Computed values

| formula | space group | theory | remark | result |
|---|---|---|---|---|
| Al3Hf2Pt3Zr | Amm2 | r2SCAN | doubtful: the cells may differ in a second way, such as a distortion that only some of them made, so their differences needn't come from the stated change | reflectance at 589 nm 53.11 %; optical constant n at 589 nm 3.411; k (589 nm) 3.105; optical constant n at 193 nm 1.904; k (193 nm) 2.144 |
| InSeO3H | P-1 | HSE06+BSE | - | reflectance at 589 nm 13.75 %; optical constant n at 589 nm 2.179 |
| MoO4Pd | P2/c | r2SCAN | - | reflectance at 589 nm 38.49 %; optical constant n at 589 nm 2.611; k (589 nm) 1.985; optical constant n at 193 nm 1.480; k (193 nm) 1.202 |
| CMoV2 | Cmcm | r2SCAN | - | reflectance at 589 nm 57.27 %; optical constant n at 589 nm 3.872; k (589 nm) 3.536; optical constant n at 193 nm 1.683; k (193 nm) 2.627 |